compound	space group	measured	functional	result
zinc-blende CoO	F-43m	CoO (NaCl type): ordered moment 3.8 μB (for Co, low temperature, type 2 structure, moment 11.5 deg from [001], neutron diffraction)	r2SCAN+U	highest spin moment in any atom-centred sphere 2.44 Bohr magnetons
RbYIn2Br6	#146	-	HISS	theoretical Eg (direct) 4.110 eV
TiNb2Rh3	Cmmm	-	DFT-r2SCAN	shortest Ti–Rh distance 2.62 angstrom; shortest Nb–Rh distance 2.66 angstrom
SrMn2F6	#162	-	r2SCAN+U	heat of formation -3.4 eV/atom